First-principles data

| formula | space group | method | result |
|---|---|---|---|
| MgScPt | P21/m | HSE | unit cell volume 112.0 Å³; number of formula units Z 2; volume per atom 18.67 Å³ |
| C40 TaSi2 | P6222 | PET-OMat-S (machine-learned potential) | unit cell volume (Z = 3) 132.3 Å³; volume per atom 14.70 Å³ |